{"formula": "Mg3Ga2Se6", "sg": "R3", "xc": "r²SCAN+rVV10", "mean Bader charge (Mg) [e]": 1.64, "mean Bader charge (Ga) [e]": 1.11, "mean Bader charge (Se) [e]": -1.19}
{"formula": "Li6NBr3", "sg": "Ibca", "case": "C_N center, site 8a at 0 0 0", "xc": "r²SCAN with HSE06 band edges", "zero phonon line (hole capture at charge -1) [eV]": 2.60, "relaxation energy (hole capture at charge -1) [eV]": 0.74, "mean phonon energy (hole capture at charge -1) [meV]": 45, "lower bound on the Huang Rhys factor (hole capture at charge -1)": 16.2, "classical barrier to nonradiative capture (hole capture at charge -1) [eV]": 1.18, "emission peak if radiative (hole capture at charge -1) [eV]": 1.87}
{"formula": "cubic GaAs (110) with a tetragonal InGaSb2 (100) [zincblende (110)] overlayer", "xc": "r²SCAN+rVV10", "work of separation [J/m²]": 0.704, "shortest distance across [Å]": 2.39, "interface dipole [eV]": -0.410}
{"formula": "Zn4Cu3Pt2", "sg": "C2/m", "xc": "r2SCAN", "elastic constant (C44) [GPa]": 79.3, "elastic constant (C55) [GPa]": 44.1, "elastic constant (C66) [GPa]": 78.6, "elastic constant (C15) [GPa]": 30.7, "elastic constant (C25) [GPa]": -3.7, "elastic constant (C35) [GPa]": -24.4}
{"formula": "Mn2PtAl3", "sg": "Pmmm", "case": "spins 90° spiral", "xc": "r2SCAN", "remark": "doubtful: it relaxed to a cell whose proportions differ from the given one's by over 8%", "net moment [μB per atom]": 0.00}
{"formula": "AlCdSbTe", "sg": "R3m", "case": "valence-band holes", "xc": "r²SCAN + SOC", "Seebeck coefficient at 300 K (doping 1e+18 per cm³) [μV/K]": 362, "Seebeck coefficient at 300 K (doping 1e+19 per cm³) [μV/K]": 189, "Seebeck coefficient at 300 K (doping 1e+20 per cm³) [μV/K]": 94, "Seebeck coefficient at 300 K (doping 1e+21 per cm³) [μV/K]": 29}
{"formula": "Ir2MgGe", "sg": "Fm-3m", "xc": "r2SCAN", "colour CIELAB (L*)": 75, "colour CIELAB (a*)": 3, "colour CIELAB (b*)": 0.00, "colour CIELAB (C*)": 3}
{"formula": "FeNaS3", "sg": "R-3", "case": "+2% biaxial strain in the (0001) plane, other dimensions held", "xc": "r2SCAN", "mean distance to the nearest neighbour [Å]": 2.368, "shortest distance from Na to its first shell of neighbours [Å]": 2.933, "longest distance from Na to its first shell of neighbours [Å]": 3.425}
{"formula": "a-SiO2/Hf3Ta interface", "xc": "r²SCAN with HSE06 band edges", "remark": "a learned potential made the glass; doubtful", "hole barrier [eV]": 5.528}
{"formula": "Cs2PdSeS", "sg": "Imm2", "xc": "r²SCAN+rVV10 shifted to the HSE06 gap", "computed onset above band gap [eV]": 0.67, "onset of direct absorption at 10 per μm [eV]": 3.07, "direct absorption at 589 nm [per μm]": 0.00, "efficiency of an ideal solar cell 0.5 μm thick by direct absorption [%]": 6.5}
{"formula": "beta-trisilicon tetranitride", "case": "Hf_Si-P_Si pair", "xc": "HSE06", "net spin moment (charge +1) [μB]": 0, "net spin moment (charge -1) [μB]": 0, "net spin moment (charge -3) [μB]": 0}
{"formula": "C13H6Br2ClN2O3Re", "sg": "P-1", "xc": "r²SCAN+rVV10", "nearest neighbours (C–H) [Å]": 1.08, "nearest neighbours (C–O) [Å]": 1.16, "nearest neighbours (C–N) [Å]": 1.34, "nearest neighbours (C–C) [Å]": 1.38, "nearest neighbours (C–Br) [Å]": 1.88, "nearest neighbours (Re–C) [Å]": 1.90}
{"formula": "Ta3Ti2Ge3", "sg": "P63/mcm", "case": "neutral Ti_Ta center, 32-atom cell", "xc": "r2SCAN", "remark": "doubtful: the cells may differ in a second way, such as a distortion that only some of them made, so their differences needn't come from the stated change", "largest shift of a host atom [Å]": 0.225}
{"formula": "C16H4Br4N4", "sg": "P-1", "case": "+2.4% biaxial strain in the (100) plane", "xc": "HSE06+D3", "computed smallest direct gap [eV]": 2.397, "hole mass (harmonic mean over directions) [m_e]": 1.565, "energy relative to the unstrained cell [meV/atom]": 0.885, "mean in-plane stress, positive in tension [GPa]": 0.420}
{"formula": "Nb4RhS8", "sg": "P63/mmc", "xc": "r2SCAN", "nearest neighbours (Rh–S) [Å]": 2.42, "nearest neighbours (Nb–S) [Å]": 2.45}
{"formula": "indium mononitride", "sg": "Pnnm", "experiment": "InN (wurtzite, P63mc): bulk modulus = 140 GPa (300 K, adiabatic, derived from measured elastic constants)", "xc": "r2SCAN", "bulk modulus [GPa]": 136}
{"formula": "ZnPtPdSc", "sg": "I-4m2", "xc": "r2SCAN", "elastic constant (C11) [GPa]": 197, "elastic constant (C12) [GPa]": 129, "elastic constant (C13) [GPa]": 137, "elastic constant (C33) [GPa]": 205, "elastic constant (C44) [GPa]": 77.4, "elastic constant (C66) [GPa]": 92.0}
{"formula": "SnHf2S3Se3", "sg": "P3m1", "case": "+3% biaxial strain in the (0001) plane", "xc": "r²SCAN+D3(BJ)", "strain normal to the (0001) plane [%]": -1.719}
{"formula": "CuNBr", "sg": "P21/c", "xc": "r²SCAN+rVV10", "energy above hull [meV/atom]": 43, "cohesive energy [eV/atom]": 3.68, "density [g/cm³]": 4.09}
{"formula": "MgSr2Sb2", "sg": "Cmc21", "case": "Mg_i center, in the growth that favours it most", "xc": "r²SCAN+rVV10 with HSE06 band edges", "remark": "further charges may be stable", "formation energy with Fermi level at valence band top (charge +2) [eV]": -1.15, "formation energy with Fermi level at valence band top (charge +1) [eV]": 0.13, "formation energy with Fermi level at valence band top (charge 0) [eV]": 1.47}
{"formula": "BeCd2ZnS4", "sg": "R3m", "xc": "r2SCAN", "remark": "without LO-TO splitting", "top optical phonon [cm⁻¹]": 608}
{"formula": "Sr6SeS5", "sg": "C2/m", "case": "Li_Sr center, site 8j at 0.25 0.33 0.75", "xc": "r²SCAN+rVV10 with HSE06 band edges", "zero phonon line (electron capture at charge 0) [eV]": 2.67, "relaxation energy (electron capture at charge 0) [eV]": 0.50, "mean phonon energy (electron capture at charge 0) [meV]": 26, "lower bound on the Huang Rhys factor (electron capture at charge 0)": 19.2, "classical barrier to nonradiative capture (electron capture at charge 0) [eV]": 2.34, "emission peak if radiative (electron capture at charge 0) [eV]": 2.17}
{"formula": "SnCoMn2", "sg": "F-43m", "case": "+2.4% uniaxial strain along [111]", "xc": "HSE06", "computed band gap [eV]": 0.00}
{"formula": "SnZn2SiN4", "sg": "I-4", "xc": "r2SCAN", "mean on site force constant (Zn) [N/m]": 154, "mean on site force constant (Sn) [N/m]": 389, "mean on site force constant (Si) [N/m]": 510, "mean on site force constant (N) [N/m]": 310}
{"formula": "SnRhLa", "sg": "C2/m", "xc": "r2SCAN", "plasma frequency [eV]": 2.82, "rms Fermi velocity [×10⁵ m/s]": 4.79, "resistivity times mean free path [×10⁻¹⁶ Ω m²]": 31.8, "lowest plasma frequency [eV]": 2.32, "highest plasma frequency [eV]": 3.07, "resistivity times mean free path along best axis [×10⁻¹⁶ Ω m²]": 28.1}
{"formula": "fibrous red phosphorus (P)", "case": "valence-band holes", "xc": "r²SCAN + SOC", "Seebeck coefficient at 900 K (doping 1e+18 per cm³) [μV/K]": 726, "Seebeck coefficient at 900 K (doping 1e+19 per cm³) [μV/K]": 528, "Seebeck coefficient at 900 K (doping 1e+20 per cm³) [μV/K]": 331, "Seebeck coefficient at 900 K (doping 1e+21 per cm³) [μV/K]": 146}
{"formula": "Ni3Fe4Si", "sg": "Immm", "xc": "r2SCAN", "log moment slope with log volume": 0.62, "hydrostatic bulk modulus [GPa]": 185}
{"formula": "RuW2Ta3", "sg": "P4/mmm", "xc": "r2SCAN", "unscreened plasma energy of free electrons [eV]": 5.20, "least unscreened plasma energy over polarisations [eV]": 4.74, "lowest plasmon [eV]": 23.83, "sunlight absorbed by an opaque piece [%]": 38, "daylight through a 10 nm film [%]": 16, "width of hyperbolic range [eV]": 0.00}
{"formula": "Sn2Ga3InBe2As8(102)", "sg": "P-4", "xc": "r2SCAN", "surface energy [J/m²]": 0.76}
{"formula": "Sr7H12Br2", "sg": "P-6", "xc": "r2SCAN", "electrons per atom (filled shells, H 1s)": 1.6, "band centre from the valence band top (filled shells, H 1s) [eV]": -0.91, "electrons per atom (filled shells, Br 4p)": 5.8, "band centre from the valence band top (filled shells, Br 4p) [eV]": -2.79}
{"formula": "AuCs3H4", "sg": "Imm2", "xc": "r²SCAN+rVV10", "energy above hull [meV/atom]": 55, "cohesive energy [eV/atom]": 2.19, "density [g/cm³]": 5.25, "formation energy with spin-orbit coupling [eV/atom]": -0.261}
{"formula": "InY3N4", "sg": "Pmn21", "xc": "r2SCAN", "volume [Å³ per atom]": 14.9}